## MnCrF₆ (I4/mmm, #139)
HSE06 results
computed least direct gap: 3.19 eV